{"formula": "Be4Si2BPN8", "sg": "#1", "xc": "r2SCAN", "calculated bandgap [eV]": 5.54}
{"formula": "SrAuSbTe3", "sg": "#11", "case": "(010)-oriented surface, 11.0 Å thick layer", "xc": "HSE12", "calculated bandgap [eV]": 1.45}
{"formula": "Ti2RuIr", "sg": "#225", "xc": "TPSS", "calculated bandgap [eV]": 0.00}
{"formula": "Pd2Ga2Al", "sg": "#164", "xc": "HSE06", "calculated bandgap [eV]": 0.00}
{"formula": "La8CO4N3", "sg": "R-3m", "xc": "r2SCAN", "calculated bandgap [eV]": 0.00}
{"formula": "Ca2SnSiP4", "sg": "#82", "case": "using the Cd2SnSiP4 cell parameters", "xc": "HSE06", "calculated bandgap [eV]": 2.36}
{"formula": "Li3SbS4", "sg": "#215", "case": "+1% (001) biaxial strain", "xc": "PBEsol", "calculated bandgap [eV]": 1.08}
{"formula": "Co3Ni4Ir", "sg": "#12", "xc": "HSE06", "calculated bandgap [eV]": 0.00}
{"formula": "BaIr2Ga5", "sg": "#71", "case": "sheared by +1.5% between the [001] and [100] axes", "xc": "HSE06", "calculated bandgap [eV]": 0.00}
{"formula": "NiAs2O4", "sg": "#135", "xc": "HSE06", "calculated bandgap [eV]": 3.96}
{"formula": "C14H13N3", "sg": "#2", "xc": "HSE06", "calculated bandgap [eV]": 3.26}
{"formula": "Na6OTe2", "sg": "Fm-3m", "xc": "DD-r2SCANH", "calculated bandgap [eV]": 2.22}
{"formula": "ZnSn0.625Si0.375As2", "sg": "#122", "case": "randomly mixed alloy", "xc": "HSE06", "calculated bandgap [eV]": 1.19}
{"formula": "K3Y3PuS8", "sg": "#166", "xc": "HSE06", "calculated bandgap [eV]": 2.03}
{"formula": "Sn3SbSe6", "sg": "#11", "xc": "HSE06", "calculated bandgap [eV]": 0.00}
{"formula": "Rb3SiTe3", "sg": "C2/m", "xc": "r2SCAN", "calculated bandgap [eV]": 2.13}
{"formula": "Sc3ZnAl2", "sg": "P4/mmm", "xc": "rSCAN", "calculated bandgap [eV]": 0.00}
{"formula": "Mg2Sn4S5Se", "sg": "Pmm2", "xc": "optB88-vdW+U", "remark": "doubtful: the gap is so narrow that the bands may be crossed or inverted", "calculated bandgap [eV]": 0.08}
{"formula": "SrGaSi", "sg": "#47", "xc": "r2SCAN", "calculated bandgap [eV]": 0.00}
{"formula": "Ca2RuSbO6", "sg": "#14", "xc": "HSE06", "calculated bandgap [eV]": 2.26}
{"formula": "Y3MgAgAu2Al2", "sg": "#38", "xc": "r2SCAN", "calculated bandgap [eV]": 0.00}
{"formula": "Bi2CdNpO8", "sg": "#65", "xc": "HSE06", "calculated bandgap [eV]": 0.00}
{"formula": "Sr3Bi2O8", "sg": "#166", "case": "using the Sr3V2O8 cell parameters", "xc": "GW (G0W0@PBE)", "calculated bandgap [eV]": 3.13}
{"formula": "Rb2CuAuO4", "sg": "#38", "xc": "HSE06", "calculated bandgap [eV]": 2.44}
{"formula": "Zn11Fe2O14", "sg": "#160", "xc": "r2SCAN+U", "calculated bandgap [eV]": 1.48}
{"formula": "K2PbPuBr8", "sg": "#10", "xc": "HSE06", "calculated bandgap [eV]": 1.08}
{"formula": "maricite NaNiPO4", "sg": "Pnma", "xc": "HSE06", "calculated bandgap [eV]": 5.03}
{"formula": "ordered Sn0.45Ge0.15Si0.4", "sg": "#5", "case": "[001] axis strained uniaxially by +1%", "xc": "HSE06", "calculated bandgap [eV]": 0.42}
{"formula": "PtSnS", "sg": "#29", "xc": "AM05", "calculated bandgap [eV]": 0.44}
{"formula": "θ-Al2O3", "sg": "C2/m", "xc": "GW (G0W0@r2SCAN)", "calculated bandgap [eV]": 8.07, "expt.": "band gap = 7.4 eV (θ)"}
{"formula": "NaLiCdGeO4", "sg": "#7", "xc": "r2SCAN", "calculated bandgap [eV]": 2.84}
{"formula": "NaZnAs", "sg": "#187", "xc": "HSE06", "calculated bandgap [eV]": 0.78}